Crystal & Symmetry & Method & Maximum local magnetic moment [μ_B] & Ferromagnetic stabilization energy relative to the lowest competing magnetic order [meV per magnetic atom] \\
\hline
monoclinic Fe$_2$Pd$_4$SeS$_3$ & Cm & r2SCAN meta-GGA & 2.48 & -148 \\